Simulation summary

DFT-LDA predicts that rhombohedral barium bismuthate (+0.75% biaxial strain parallel to (11-20)) has a DOS within ~0.2 eV of EF of 0.080 states/eV per atom and an avg. in-plane stress (+ = tension) of 0.138 GPa.
HSE06 hybrid DFT predicts that CaInSn in P63/mmc (at 1.5 GPa) has a DOS within ~0.2 eV of EF of 0.255 states/eV per atom.
DFT-LDA predicts that Ag7Sn in No. 225 (+1.5% biaxial strain parallel to (111)) has a DOS within ~0.2 eV of EF of 0.252 states/eV per atom, a ΔE vs. the undeformed cell of 4.903 meV atom⁻¹ and an avg. in-plane stress (+ = tension) of 3.020 GPa.
HSE06 hybrid DFT gives SrAu2Zn2 in No. 139 a DOS within ~0.2 eV of EF of 0.385 states/eV per atom.
HISS+SOC gives the (110) surface of HfPtNiIn in F-43m (11.3 Å film) a DOS within ~0.2 eV of EF of 0.356 states/eV per atom.
mBEEF predicts that Sc2VAlO6 in No. 146 has a DOS within ~0.2 eV of EF of 0.631 states/eV per atom, a spin polarisation of the electronic states near the Fermi level of 100 % and a largest atomic spin magnetic moment of 1.899 Bohr magnetons.
r2SCAN meta-GGA predicts that CoIn2(1 0 1) surface in No. 140 (6.3 Å thick layer) has a DOS within ~0.2 eV of EF of 0.391 states/eV per atom and a spin polarisation of the electronic states near the Fermi level of 7.31 %.
SCAN gives GeSn9 in No. 160 (+1.5% biaxial strain parallel to (0001)) a DOS within ~0.2 eV of EF of 0.091 states/eV per atom.
DFT (PBEsol) predicts that Mg2Cd2ZnTe5 in No. 160 has a DOS within ~0.2 eV of EF of 0.339 states/eV per atom.
r2SCAN meta-GGA predicts that Mo3NbCN3 in No. 38 has a DOS within ~0.2 eV of EF of 0.348 states/eV per atom.
DFT (PBEsol) gives Nb3Mo3PbGe in R3 (+2% uniaxial strain along [0001]) a DOS within ~0.2 eV of EF of 0.443 states/eV per atom, a ΔE vs. the undeformed cell of 4.503 meV atom⁻¹ and a uniaxial stress σ (positive in tension) of 4.260 GPa.
DFT-LDA predicts that CoPt2Ni5 in No. 139 (uniaxial strain ε = +0.75% along [001]) has a DOS within ~0.2 eV of EF of 1.456 states/eV per atom, a spin polarisation of the electronic states near the Fermi level of -62.99 % and a largest atomic spin magnetic moment of 1.812 Bohr magnetons.
r2SCAN meta-GGA gives BaNiGa2 in No. 63 (applied [001]–[010] shear of +2.25%) a DOS within ~0.2 eV of EF of 0.563 states/eV per atom, a ΔE vs. the undeformed cell of 0.814 meV atom⁻¹ and a shearing stress (τ) of 0.532 GPa.
HSE06 hybrid DFT predicts that Sb3GaS4Te2 in No. 8 has a DOS within ~0.2 eV of EF of 0.227 states/eV per atom.
rVV10 predicts that Re2MoSe2Te4 in No. 156 has a DOS within ~0.2 eV of EF of 0.616 states/eV per atom, a spin polarisation of the electronic states near the Fermi level of 24.20 % and a largest atomic spin magnetic moment of 0.638 Bohr magnetons.
DFT (PBEsol) gives MgInVCl6 in No. 149 a DOS within ~0.2 eV of EF of 0.701 states/eV per atom, a spin polarisation of the electronic states near the Fermi level of 100 % and a largest atomic spin magnetic moment of 1.884 Bohr magnetons.
HSE06 hybrid DFT gives IrCo2GeSi2 in No. 99 a DOS within ~0.2 eV of EF of 0.332 states/eV per atom.
HSE06 hybrid DFT predicts that Pd3S2 in No. 155 has a DOS within ~0.2 eV of EF of 0.295 states/eV per atom.
HSE03 gives Nb6Mo5Ge(0 0 1) surface in No. 71 (13.5 Å thick layer) a DOS within ~0.2 eV of EF of 0.631 states/eV per atom.
r2SCAN meta-GGA gives L10 AuCu in P4/mmm (+1.6% uniaxial strain along [110], other dimensions held) a DOS within ~0.2 eV of EF of 0.292 states/eV per atom, a ΔE vs. the undeformed cell of 2.260 meV atom⁻¹ and a uniaxial stress σ (positive in tension) of 2.995 GPa.
HSE12s predicts that Ir2CoZn in I-4m2 has a DOS within ~0.2 eV of EF of 0.550 states/eV per atom and a mean magnitude of the group velocity on the Fermi surface of 3.375 10⁵ m/s.
AM05 predicts that rock-salt zirconium nitride in No. 225 (+0.8% biaxial strain parallel to (110)) has a DOS within ~0.2 eV of EF of 0.336 states/eV per atom and a mean magnitude of the group velocity on the Fermi surface of 10.03 10⁵ m/s.
MS0 predicts that Ta4Pd5Au in Cmmm has a DOS within ~0.2 eV of EF of 0.575 states/eV per atom.
DFT (PBEsol) predicts that a (010) film of SrRuSi2 (about 8 Å thick (on the ordered crystal's own axes), with Fe for the outermost Ru) has a DOS within ~0.2 eV of EF of 0.589 states/eV per atom, a spin polarisation of the electronic states near the Fermi level of -31.30 % and a largest atomic spin magnetic moment of 1.609 Bohr magnetons.
DFT-LDA gives Nb3Ru4Mo in P4/mmm a DOS within ~0.2 eV of EF of 1.339 states/eV per atom.
DFT (PBEsol) gives Ca2NiN2 in No. 12 (uniaxial strain ε = +0.5% along [010]) a DOS within ~0.2 eV of EF of 0.399 states/eV per atom, a ΔE vs. the undeformed cell of 0.203 meV atom⁻¹ and a uniaxial stress σ (positive in tension) of 0.919 GPa.
BLYP predicts that LaTiFe2Ge2 in No. 164 has a DOS within ~0.2 eV of EF of 0.694 states/eV per atom.
r2SCAN+SOC gives LaMo2Sn2C in No. 123 a DOS within ~0.2 eV of EF of 0.565 states/eV per atom.
r2SCAN meta-GGA predicts that HfCr2In in P4/mmm (remark: not the ground state; doubtful) has a DOS within ~0.2 eV of EF of 0.522 states/eV per atom, a mean magnitude of the group velocity on the Fermi surface of 2.741 10⁵ m/s and a spin polarisation of the electronic states near the Fermi level of -85.51 %.
DFT-LDA predicts that Mg2Ge3 in No. 12 (remark: doubtful) has a DOS within ~0.2 eV of EF of 0.351 states/eV per atom.
r2SCAN meta-GGA gives SrAg2GeSi in No. 107 a DOS within ~0.2 eV of EF of 0.287 states/eV per atom, a Drude plasma energy ħω_p averaged over directions of 5.309 eV, a basal-plane Drude plasma energy ħω_p of 4.934 eV, a Drude plasma energy ħω_p along the c axis of 5.990 eV, a (ρλ)_avg over directions of 15.77 10⁻¹⁶ Ω m² and a resistivity–mean free path product in the basal plane of 17.97 10⁻¹⁶ Ω m².
LAK gives TiPt2S2Se4 in P-3m1 (+1% biaxial strain in the (0001) plane) a DOS within ~0.2 eV of EF of 0.284 states/eV per atom.